crystal & symmetry & method & result \\
\hline
calcium hexafluoroplatinate & P-31c, No. 163 & r2SCAN & main component V$_{zz}$ of the EFG tensor at Ca -1.16 ×10²¹ V/m²; Ca-site field-gradient asymmetry parameter 0.00; absolute value of eQV_zz/h at the calcium nucleus 1.14 MHz; highest ν$_{NQR}$(Ca) 0.245 MHz; main component V$_{zz}$ of the EFG tensor at F 21.5 ×10²¹ V/m²; F-site field-gradient asymmetry parameter 0.07 \\
Au$_2$La$_8$Si & C2/m, No. 12 & r2SCAN & main component V$_{zz}$ of the EFG tensor at Si 2.56 ×10²¹ V/m² \\